Computed values

PET-MAD-S 1.6 (machine-learned potential) run on Cu₂Ga₂SeTe₃ (space group Amm2) finished: volume of the conventional unit cell = 836.2 Å³, number of atoms in the cell = 32
r2SCAN run on NiSi₃As (space group P3m1) finished: volume of the conventional unit cell = 351.4 Å³, number of atoms in the cell = 20, volume per atom = 17.57 Å³
MACE-MPA-0 (machine-learned potential) run on CdZnO₂ (space group Cm) finished: volume of the conventional unit cell = 232.3 Å³, number of formula units Z = 4, volume per atom = 14.52 Å³
r2SCAN run on Nb₂Co₃Pt₄ (space group C2/m) finished: volume of the conventional unit cell = 259.6 Å³, number of formula units Z = 2